First-principles data

We ran r2SCAN+D4 on GaI (space group Fm-3m) and found that its conventional cell volume is 277.4 Å³, its number of formula units Z is 4 and its volume per atom is 34.67 Å³. When LiNaAg2I4 (space group I-42m) is calculated with DFT-r2SCAN, the conventional cell volume is 587.5 Å³ and the number of formula units Z is 2. We ran DFT (LDA) on LaYSn2 (space group Amm2) and found that its conventional cell volume (Z = 2) is 225.2 Å³. We ran r2SCAN+D4 on V2W3O14 (space group Pmmn) and found that its conventional cell volume (Z = 2) is 501.6 Å³. When Pb3CdSe2Te2 (space group R-3m) is calculated with HSE03, the conventional cell volume (hexagonal axes) is 724.0 Å³ and the number of formula units Z is 3. When YGe2NbO8 (space group I-4) is calculated with MACE-MPA-0 (machine-learned potential), the conventional cell volume is 264.7 Å³ and the number of formula units Z is 2. We ran AM05 on MgSc2HfO6 (space group R3) and found that its conventional cell volume (hexagonal axes) is 346.9 Å³ and its number of formula units Z is 3. When AgAu3SnSb (space group Pmm2) is calculated with PET-MAD-S 1.6 (machine-learned potential), the conventional cell volume is 123.9 Å³ and the number of atoms in the cell is 6. When UCu2Si2 (space group I4/mmm) is calculated with HSEsol, the conventional cell volume (10 atoms) is 156.8 Å³. We ran DFT-r2SCAN on Co7Ni (space group Fm-3m) and found that its conventional cell volume (32 atoms) is 344.3 Å³ and its volume per atom is 10.76 Å³. When Sc3GaO (space group Cmcm) is calculated with MACE-MPA-0 (machine-learned potential), the conventional cell volume (Z = 4) is 338.3 Å³. We ran DFT-r2SCAN on Sc2FeIr9 (space group P4/mmm) and found that its conventional cell volume is 175.6 Å³ and its number of formula units Z is 1. When LaPt (space group Cmcm) is calculated with HSE06+D3, the conventional cell volume (8 atoms) is 190.5 Å³. We ran DFT-PBE on tetragonal Mg2CoH5 and found that its conventional cell volume (Z = 2) is 130.2 Å³. When Nb5Ge3 (space group P4mm) is calculated with DFT-r2SCAN, the conventional cell volume (8 atoms) is 136.6 Å³ and the volume per atom is 17.08 Å³. We ran DFT-PBEsol on Ga3P2Sb (space group Cm) and found that its conventional cell volume is 543.0 Å³ and its number of atoms in the cell is 24. When tetragonal CaWO4 is calculated with PET-OMat-S (machine-learned potential), the conventional cell volume (24 atoms) is 325.6 Å³. We ran DFT-PBEsol on SnHg2ZnTe4 (space group P-4m2) and found that its conventional cell volume (8 atoms) is 279.3 Å³ and its volume per atom is 34.91 Å³. When Bi31OsO32Se16 (space group P4mm) is calculated with DFT-r2SCAN, the conventional cell volume is 1486 Å³, the number of atoms in the cell is 80 and the volume per atom is 18.57 Å³. When Ho2CrO2S4 (space group P-3m1) is calculated with r2SCAN+rVV10, the conventional cell volume is 1329 Å³ and the number of atoms in the cell is 72. We ran MACE-MPA-0 (machine-learned potential) on In3GaP2Sb2 (space group Amm2) and found that its conventional cell volume is 475.1 Å³ and its number of atoms in the cell is 16. When AgNaVF6 (space group F-43m) is calculated with DFT-r2SCAN, the conventional cell volume is 590.2 Å³, the number of formula units Z is 4 and the volume per atom is 16.39 Å³. When Ca2Y6SbSe7 (space group P63/mmc) is calculated with DFT-r2SCAN, the conventional cell volume is 805.4 Å³, the number of atoms in the cell is 32 and the volume per atom is 25.17 Å³. When Ba3TaN3 (space group Cmcm) is calculated with DFT-PBEsol, the conventional cell volume is 630.9 Å³, the number of formula units Z is 4 and the volume per atom is 22.53 Å³.